Computed values

## rhombohedral Sb₂Se₂Te in R3̄m, no. 166, point defect W_Sb, substituted fraction x = 1/14
DD-r²SCANH results
theoretical max. energy gap near EF: 0.372 eV
theoretical HOMO-LUMO gap: 0.372 eV
net μ_spin per cell: 3 μ_B
largest atomic spin magnetic moment: 1.859 μ_B

## CuB0.5Fe0.5S2 in I-42d, random alloy
HSE results
theoretical E_gap: 1.52 eV

## rhombohedral VFe₄AlSi₂ in R3̄m, no. 166, T = 600 K
r²SCAN results
frequency at 50% cumulative lattice thermal conductivity for 100 nm grains: 211 cm^-1
frequency at 90% cumulative lattice thermal conductivity for 100 nm grains: 314 cm^-1

## BC6N in R3m
r²SCAN results
magnetic moment: 0.00 μ_B/atom

## cubic K₄PaU₃O₁₂ in Im3̄m, no. 229
r²SCAN+U shifted to the HSE06 gap results
long-wavelength refractive index: 1.98
electronic contribution to the dielectric constant: 3.92
real part of the complex refractive index at 589 nm: 2.03
Abbe number Vd: 30
direct absorption onset at α = 1 μm⁻¹: 5.12 eV
theoretical absorption onset energy minus bandgap: 1.26 eV

## BaGeS2 in Pmc21
r²SCAN+rVV10 results
hole effective mass along [100]: 0.35 m₀
hole effective mass along [001]: 1.2 m₀
mh* along b: 1.6 m₀

## Y3Ni4Ga2 in C2/m
r²SCAN results
volume-normalized absorption cross section of a small nanosphere in water (400–700 nm): 20 μm²/μm³
volume-normalized absorption cross section of a small nanosphere in water (700–1350 nm): 5.9 μm²/μm³

## monoclinic MgAl₆O₁₀ in Cm, no. 8
r²SCAN results
magnetic moment: 0.00 μ_B/atom

## Ag2SnF8 in C2/m
r²SCAN results
VB1–VB2 splitting in the spin channel of the VBM: 0.01 eV

## Pmmm KAuO2(011) on Pnma BiF3(010)
r²SCAN+rVV10 with HSE06 band edges results
valence-band edge of KAuO₂ above that of BiF₃: 1.95 eV

## HZO in Cmmm, no. 65, point defect C_Zr
r²SCAN with HSE06 band edges results
Ec − ε(4+/+): 4.57 eV
ε(+/0) − Ev: 0.93 eV
donor ionization energy (+/0): 4.37 eV
ε(0/2−) − Ev: 4.30 eV
Ec − ε(0/2−): 0.99 eV

## SnTa2O6 in C2/c, interstitial Na
r²SCAN, against HSE06's band edges results
donor depth below Ec: 0.25 eV
deepest defect level measured from the nearest band edge: 0.25 eV

## monoclinic LaNiPoO₆ in C2, no. 5
r²SCAN+U results
magnetic moment: 0.11 μ_B/atom

## monoclinic YCrW₂O₈ in P2/c, no. 13
r²SCAN+U results
remark: without LO-TO splitting
highest Γ-point phonon frequency: 789 cm^-1

## tetragonal Tl₂PbCl₂F₂ in I4/mmm, no. 139
r²SCAN shifted to the HSE06 gap+SOC results
direct absorption onset at α = 1 μm⁻¹: 3.12 eV
theoretical absorption onset energy minus bandgap: 0.02 eV
direct absorption onset at α = 10 μm⁻¹: 3.79 eV
linear absorption coefficient (direct transitions, 589 nm): 0.00 per μm
theoretical maximum power conversion efficiency of a 0.5 μm thick solar cell from direct absorption: 3.2 %

## tetragonal LaMg₂Zn₂ in I4/mmm, no. 139
r²SCAN results
remark: elastically unstable
density ρ: 4.60 g/cm^3